{"formula": "Sc5Se5S2", "sg": "C2/m, monoclinic", "xc": "DFT-r2SCAN", "volume [Å³ per atom]": 21.3}
{"formula": "K3Ti8Sb6Te4", "sg": "R-3m, rhombohedral", "xc": "r2SCAN+rVV10", "volume [Å³ per atom]": 26.5}
{"formula": "MnReRh4Al6", "sg": "I4/mmm", "xc": "DFT-r2SCAN", "volume [Å³ per atom]": 13.4}
{"formula": "RuNi3Al4", "sg": "P4/mmm", "xc": "SevenNet-0 (machine-learned potential)", "volume [Å³ per atom]": 12.5}
{"formula": "FrTlBr2 (francium thallium bromide)", "sg": "R-3m, rhombohedral", "xc": "r2SCAN+rVV10", "volume [Å³ per atom]": 42.3}
{"formula": "HgGa4As4Se", "sg": "R3m, rhombohedral", "xc": "r2SCAN+rVV10", "volume [Å³ per atom]": 23.6}
{"formula": "ZrNbC2 (zirconium niobium carbide)", "sg": "R-3m, rhombohedral", "xc": "AM05", "volume [Å³ per atom]": 11.8}
{"formula": "intermetallic La6CoPtIn2", "sg": "P-1, triclinic", "xc": "DFT-r2SCAN", "volume [Å³ per atom]": 32.7}